1. FeTiSbO6 in P42nm: r2SCAN+U rms displacement along one axis at 0 K (Fe) 0.039 Å, rms displacement along one axis at 0 K (Ti) 0.039 Å, rms displacement along one axis at 0 K (Sb) 0.028 Å, rms displacement along one axis at 0 K (O) 0.053 Å
2. K2NaAlF6 in Fm-3m: r2SCAN meta-GGA rms displacement along one axis at 0 K (K) 0.060 Å, rms displacement along one axis at 0 K (Na) 0.058 Å, rms displacement along one axis at 0 K (Al) 0.045 Å, rms displacement along one axis at 0 K (F) 0.067 Å
3. FeIr3 in Pm-3m: r2SCAN meta-GGA rms displacement along one axis at 0 K (Fe) 0.040 Å, rms displacement along one axis at 0 K (Ir) 0.027 Å
4. Ba2Zr3S8 in C2/m: r2SCAN+rVV10 rms displacement along one axis at 0 K (Ba) 0.042 Å, rms displacement along one axis at 0 K (Zr) 0.042 Å, rms displacement along one axis at 0 K (S) 0.055 Å
5. corundum-type Co4Nb2O9: r2SCAN+U rms displacement along one axis at 0 K (Co) 0.042 Å, rms displacement along one axis at 0 K (Nb) 0.034 Å, rms displacement along one axis at 0 K (O) 0.056 Å
6. BaGe2P2 in P42mc: r2SCAN meta-GGA rms displacement along one axis at 0 K (Ba) 0.044 Å, rms displacement along one axis at 0 K (Ge) 0.041 Å, rms displacement along one axis at 0 K (P) 0.052 Å
7. tolbachite (CuCl2): r2SCAN+rVV10 rms displacement along one axis at 0 K (Cu) 0.052 Å, rms displacement along one axis at 0 K (Cl) 0.059 Å
8. SrSc2F8 in C2/m: r2SCAN meta-GGA rms displacement along one axis at 0 K (Sr) 0.042 Å, rms displacement along one axis at 0 K (Sc) 0.041 Å, rms displacement along one axis at 0 K (F) 0.060 Å